Crystal; Symmetry; System; Functional; Result
monoclinic RhPt₂Bi₄; C2/m; (001) face, film 12.1 angstroms in thickness; r²SCAN; "mean nearest-neighbor separation 2.706 Å; film thickness measured between the outermost atomic centers 11.30 Å; minimum atomic pair distance r_min 2.658 Å"
tetragonal BaCu₂O₂; I4₁/amd; -; a model fitted to full electron-phonon transport (PBEsol, on bands fitted to HSE06's, with spin-orbit coupling); peak directionally averaged thermoelectric power factor for holes, predicted by a model fit to full matrix elements 3.0 μW/(cm K²)
Cu6AuGe; P-6m2; -; r²SCAN; volume 13 A^3/atom
monoclinic C₂H₄LiN₅O₆; C2/c; -; r2SCAN+rVV10; conduction-band effective mass 4.60 m_0
monoclinic Rb₃LiOsO₄; C2/c; -; r²SCAN; net magnetization 0.0 μ_B/atom
orthorhombic CaPd₄P₂; Cmmm; -; r²SCAN; "Ca 3d PDOS at E_F (states/eV/Ca atom) 0.23; Pd 4d PDOS at E_F (states/eV/Pd atom) 0.30; P 3p PDOS at E_F (states/eV/P atom) 0.34"
Sr5(PO4)3F; P63/m; at 300 K; r²SCAN; "100 × F_cubic/F_harmonic at classical thermal displacements 14; 100 × τ_4ph⁻¹/τ_total⁻¹ for heat-carrying modes 19; percent of lattice heat conduction due to interband phonon tunneling 35"
Co3Al; P4/mmm; -; r²SCAN; "closest Co–Al contact distance 2.45 Å; NN Co–Co separation 2.45 Å"